{"formula": "AgAuZnAl", "sg": "F-43m", "xc": "r2SCAN meta-GGA", "ε_2^inter(0.5 eV)": 31, "ε_2^inter(0.75 eV)": 6.2, "ε_2^inter(1 eV)": 2.2, "ε_2^inter(1.25 eV)": 3.2, "ε_2^inter(1.5 eV)": 21, "ε_2^inter(2 eV)": 24}
{"formula": "Pd3Se2", "sg": "Cmcm", "xc": "PET-OMat-S (machine-learned potential)", "average volume per atom [Å^3/atom]": 17.6}
{"formula": "Au9Ga2Bi", "sg": "P6/mmm", "xc": "r2SCAN meta-GGA", "gallium electric field gradient (V_zz) [×10²¹ V/m²]": 9.26, "EFG asymmetry (Ga)": 0.00, "magnitude of the Ga quadrupole coupling constant [MHz]": 38.3, "frequency of the uppermost Ga NQR line [MHz]": 19.1, "bismuth electric field gradient (V_zz) [×10²¹ V/m²]": -3.93, "EFG asymmetry (Bi)": 0.00}
{"formula": "Y6As2TeSe3", "sg": "C2/m", "xc": "r2SCAN+rVV10", "theoretical bandgap energy [eV]": 0.00}
{"formula": "Rb2InBr5", "sg": "P4/mmm", "xc": "HSE06 hybrid DFT", "average volume per atom [Å^3/atom]": 40.4}
{"formula": "Sc3SnS6", "sg": "R-3", "case": "at 600 K", "xc": "r2SCAN meta-GGA", "lattice contribution to the thermal conductivity along a within one grain of size 100 nm [W/(m·K)]": 1.4, "κ_L ∥ b (within one 100 nm grain) [W/(m·K)]": 1.4, "single-grain lattice thermal conductivity κ_l (c axis, 100 nm grain) [W/(m·K)]": 1.6}
{"formula": "Ca3SnH2", "sg": "Cmcm", "case": "at 600 K", "xc": "r2SCAN meta-GGA", "median mean free path of heat-carrying phonons [nm]": 7.7, "median velocity of the phonons responsible for heat conduction [km s⁻¹]": 2.4, "median phonon scattering time for heat-carrying modes [ps]": 3.2}
{"formula": "Ag2CdZn3Ga2S8", "sg": "P1", "case": "S-site N, site 1a at 0.85 0.82 0.74, in the growth that favours it most", "xc": "r2SCAN with HSE06 band edges", "defect formation energy at the valence band maximum (q = +1) [eV]": 4.05, "defect formation energy at the valence band maximum (q = 0) [eV]": 3.34, "defect formation energy at the valence band maximum (q = -1) [eV]": 4.07}
{"formula": "Y3O4Br", "sg": "Cmcm", "case": "H at an interstitial site", "xc": "r2SCAN with HSE06 band edges", "remark": "further charges may be stable", "(1+/1−) level relative to the valence band maximum [eV]": 3.96, "(1+/1−) level's depth below the conduction band minimum [eV]": 1.81}
{"formula": "rock salt ZnO", "sg": "Fm-3m", "xc": "r2SCAN meta-GGA", "shortest Zn–O bond length [Å]": 2.13}
{"formula": "silicon zinc oxide glass (Si0.83Zn0.17O1.83)", "xc": "r2SCAN meta-GGA", "remark": "a learned potential made the glass", "static dielectric constant": 4.983}
{"formula": "AgRh(PO4)2", "sg": "P-1", "xc": "HSE06 hybrid DFT", "largest absolute integrated magnetization in any Ag atomic sphere [μB]": 0.56, "largest absolute integrated magnetization in any Rh atomic sphere [μB]": 0.55}
{"formula": "Zr3Fe8Ge", "sg": "R3m", "xc": "r2SCAN meta-GGA", "nearest-neighbour spacing d(Fe–Fe) [Å]": 2.47, "shortest Fe–Ge bond length [Å]": 2.84, "shortest Zr–Fe bond length [Å]": 2.84}
{"formula": "ZnIn2SnO6", "sg": "R3", "case": "hole carriers", "xc": "HSE06 + SOC", "peak thermoelectric power factor per relaxation time at room temperature [×10¹⁰ W/(m K² s)]": 33, "peak thermoelectric power factor per relaxation time at 600 K [×10¹⁰ W/(m K² s)]": 37, "peak thermoelectric power factor per relaxation time at 900 K [×10¹⁰ W/(m K² s)]": 38}
{"formula": "Rh5IrPt4", "sg": "P4/mmm", "xc": "r2SCAN meta-GGA", "normalized volume derivative of the magnetic moment, (V/M)(dM/dV)": 8.48, "B [GPa]": 273}
{"formula": "Ta4NiGa", "sg": "I422", "case": "spin-orbit: if heavy", "xc": "the Boltzmann equation for a metal (r2SCAN, scaled by Ziman's formula, with PBEsol's spin-orbit correction)", "Ziman resistivity ρ_e-ph at T = 77 K (r²SCAN plus SOC correction, if any) [uOhm cm]": 12.48}